Calculated properties

| formula | symmetry | case | method | result |
|---|---|---|---|---|
| ordered GeSe₀.₂₅S₀.₇₅ | P1̄, no. 2 | at a temperature of 600 K | r2SCAN+rVV10 | median speed (heat carriers along the best direction) 1.8 km/s; median lifetime (heat carriers along the best direction) 5.6 ps |
| K₂PbPuSe₄ | P2/m, no. 10 | - | HSE06 | calculated least direct gap 0.87 eV |
| AsCl₆KTl₂ | R3̄, no. 148 | - | r2SCAN+rVV10 | volume 29 Å³ per atom |
| RhIrZn6 | Pmm2 | - | r²SCAN | elastic constant (C44) 21.0 GPa; elastic constant (C55) 56.2 GPa; elastic constant (C66) 34.3 GPa |